[SevenNet-l3i5 (machine-learned potential)] LuAlH4F2 (space group I4/mmm): volume of the unit cell = 225.3 Å³, number of atoms in the cell = 16
[DFT-r2SCAN] Hf3TiFe8 (space group R3m) (remark: doubtful): volume of the unit cell (hexagonal axes) = 510.8 Å³, number of atoms in the cell = 36, volume per atom = 14.19 Å³
[optB88-vdW] GdN (space group Fm-3m): volume of the unit cell (8 atoms) = 123.4 Å³
[SevenNet-l3i5+D3(BJ) (machine-learned potential)] monoclinic S2Sb (space group C2/m, No. 12): volume of the unit cell (24 atoms) = 545.0 Å³
[DFT-PBEsol] orthorhombic Cr5W3 (space group Cmm2, No. 35): volume of the unit cell = 209.1 Å³, number of atoms in the cell = 16
[DFT (LDA)] AgSbPCl (space group Amm2): volume of the unit cell (16 atoms) = 330.3 Å³
[r²SCAN+SOC] cubic MoNb3 (space group Fm-3m, No. 225): volume of the unit cell (Z = 4) = 276.3 Å³
[DFT-PBE] rhombohedral FNdO: volume of the unit cell (hexagonal axes, 18 atoms) = 275.2 Å³
[SCAN+rVV10] rhombohedral Ba2BiI (space group R-3m, No. 166): volume of the unit cell (hexagonal axes) = 551.2 Å³, number of atoms in the cell = 12
[DFT-r2SCAN] monoclinic MoO6Sr3 (space group C2/m, No. 12): volume of the unit cell = 297.6 Å³, number of atoms in the cell = 20
[HSE06+D3] monoclinic AgCNO (space group P21/m, No. 11) (remark: doubtful: it relaxed to a cell whose proportions differ from the given one's by over 8%): volume of the unit cell = 127.2 Å³, number of formula units Z = 2
[r²SCAN+rVV10] orthorhombic Ga2Mo (space group Cmcm, No. 63): volume of the unit cell = 179.4 Å³, number of atoms in the cell = 12
[DFT-r2SCAN] rhombohedral C18La11Ru3 (space group R-3, No. 148): volume of the unit cell (hexagonal axes) = 3354 Å³, number of atoms in the cell = 192, volume per atom = 17.47 Å³
[DFT-PBEsol] orthorhombic AsAu2Cs (space group Cmcm, No. 63): volume of the unit cell (16 atoms) = 519.9 Å³
[DFT (LDA)] Ba5Cd4Zn6O15 (space group C2/m): volume of the unit cell = 821.4 Å³, number of formula units Z = 2
[PET-OMAD-S (machine-learned potential)] lonsdaleite (C) (space group P63/mmc): volume of the unit cell = 22.56 Å³, number of atoms in the cell = 4
[DFT-r2SCAN] NaVN2 (space group Cmce): volume of the unit cell = 465.0 Å³, number of formula units Z = 8
[DFT (LDA)] Ca2SrO3 (space group P-3m1): volume of the unit cell = 84.43 Å³, number of formula units Z = 1
[DFT (LDA)] monoclinic Au3Ni (space group C2/m, No. 12): volume of the unit cell (Z = 2) = 120.7 Å³
[HSEsol+SOC] hexagonal ClLi (space group P63/mmc, No. 194): volume of the unit cell = 76.34 Å³, number of formula units Z = 2, volume per atom = 19.08 Å³
[OFR2] tetragonal CuMgPd2 (space group P4/mmm, No. 123): volume of the unit cell = 56.33 Å³, number of formula units Z = 1
[r²SCAN+rVV10] orthorhombic CuGaPd3 (space group Cmcm, No. 63): volume of the unit cell (Z = 4) = 275.0 Å³
[DFT-r2SCAN] tetragonal C3HfZr2 (space group I4/mmm, No. 139): volume of the unit cell = 154.6 Å³, number of atoms in the cell = 12
[DFT-r2SCAN] triclinic BaCrO7P2 (space group P-1, No. 2): volume of the unit cell (Z = 2) = 289.2 Å³, volume per atom = 13.15 Å³
[DFT-r2SCAN] NaCl-type CaSe: volume of the unit cell (8 atoms) = 209.0 Å³, volume per atom = 26.13 Å³
[WC] AuInSn2 (space group P-6m2): volume of the unit cell = 203.3 Å³, number of atoms in the cell = 8, volume per atom = 25.41 Å³
[DFT-r2SCAN] La2CeO5 (space group R-3m): volume of the unit cell (hexagonal axes) = 367.0 Å³, number of formula units Z = 3, volume per atom = 15.29 Å³
[DFT-r2SCAN] tetragonal Ba2GaN2OSnTa (space group P4/nmm, No. 129): volume of the unit cell = 318.1 Å³, number of formula units Z = 2
[DFT-r2SCAN] hexagonal HPTi (space group P-6m2, No. 187): volume of the unit cell (3 atoms) = 31.95 Å³
[DFT-r2SCAN] hexagonal Ge6MnNi6 (space group P6/mmm, No. 191): volume of the unit cell (Z = 1) = 168.6 Å³
[DFT-PBEsol] hexagonal AgInZr (space group P63/mmc, No. 194): volume of the unit cell (Z = 2) = 118.7 Å³, volume per atom = 19.79 Å³
[N12] orthorhombic Al3MoTi2 (space group Cmmm, No. 65): volume of the unit cell (Z = 2) = 185.4 Å³